DFT results

Formula & Symmetry & Method & Result \\
\hline
Rh2MnSe4 & #12 & r2SCAN+rVV10 & unit cell volume 271.9 Å³; number of atoms in the cell 14 \\
MnTa7Ti4 & #123 & r2SCAN & unit cell volume (12 atoms) 210.0 Å³ \\
Ti5Sb & #65 & r2SCAN & unit cell volume (Z = 2) 213.8 Å³ \\
HgCu2SiTe4 & #82 & r2SCAN & unit cell volume (Z = 2) 448.8 Å³ \\
Hf4BN2 & #63 & r2SCAN & unit cell volume (28 atoms) 380.5 Å³; volume per atom 13.59 Å³ \\
Sb4SeS2 & #166 & r2SCAN+rVV10 & unit cell volume (hexagonal axes) 567.4 Å³; number of formula units Z 3; volume per atom 27.02 Å³ \\
Mo2Si3C5 & #160 & PBEsol & unit cell volume (hexagonal axes) 335.3 Å³; number of formula units Z 3 \\
Cu2ZnGeTe4 & I-42m & PBEsol & unit cell volume 426.3 Å³; number of atoms in the cell 16 \\